Calculated properties

amorphous ZrO2, interstitial Co
functional: HSE06 hybrid DFT
remark: this method failed its lab check; a learned potential made the glass
SD of the (+3/+2) level above EV over sites: 0.33 eV
SD of the (+2/+1) level above EV over sites: 0.19 eV
SD of the (+1/0) level above EV over sites: 0.26 eV